Calculated properties

SrNiC2 (Amm2, orthorhombic), n-type carriers
functional: r2SCAN+SOC
remark: The undoped crystal's own electrons and holes change the coefficient by 10 μV/K or more up to 10¹⁹ per cm³ at 300 K, up to 10²⁰ at 600 K and up to 10²⁰ at 900 K, and the second set's often at heavier doping and lower temperature too. Those values hang on the gap, and on giving electrons and holes the same relaxation time. r2SCAN usually makes a gap too narrow. HSE06 gives these bands a gap of 0.51 eV
S (300 K, doping 1e+18 cm⁻³): -70 uV/K
S (300 K, doping 1e+19 cm⁻³): -261 uV/K
S (300 K, doping 1e+20 cm⁻³): -205 uV/K
S (300 K, doping 1e+21 cm⁻³): -72 uV/K

Ti5Mn4Ru (P4/mmm, tetragonal)
functional: r2SCAN+SOC
spin magnetisation: 0.29 T